Q: What does r²SCAN give for LaMg2NbN4 in Pmn21 (at 600 K)?
A: The κ-weighted median phonon group velocity for transport along the most conductive direction is 2.8 km/s and the κ-weighted median phonon lifetime for transport along the most conductive direction is 13 ps.

Task: estimate the r²SCAN+rVV10 result for Ga2Se2S in Imm2 (at 300 K).
Answer: median group velocity of heat-carrying phonons along the direction of lowest thermal conductivity 1.3 km/s and τ$_{median}$ of heat carriers along the axis of smallest κ 34 ps

Q: What does r²SCAN give for AlKP$_{4}$O$_{12}$ in C2/m, No. 12 (for T = 300 K)?
A: The v$_{median}$ of heat-carrying phonons is 2.2 km/s.

Task: estimate the r²SCAN+rVV10 result for Pb$_{2}$Bi$_{2}$Te$_{5}$ (lead bismuth telluride) in P-3m1, No. 164 (for T = 300 K).
Answer: κ-weighted median phonon group velocity for transport along the most conductive direction 0.77 km/s and κ-weighted median phonon lifetime for transport along the most conductive direction 16 ps